Calculated properties

As1 Na1 Sr1 in P-62m was studied in AMSET without the carriers' screening of phonons (r2SCAN's bands fitted to HSE06's, with spin-orbit coupling), where its fraction of hole scattering due to polar phonons in the pure crystal at 900 K equals 96 %, its best-to-worst-axis S²σ ratio at 900 K from AMSET, at the hole concentration that maximises the best-axis S²σ equals 14.3, its (S²σ)_max for hole doping along the highest-PF axis (AMSET, T = 900 K) equals 12.7 μW/(cm K²), its electrical conductivity σ computed with AMSET for 10¹⁹ cm⁻³ hole doping at 900 K equals 4 S/cm and its AMSET carrier mobility at a p-type doping level of 10¹⁹ cm⁻³ and T = 900 K equals 2 cm²/(V s).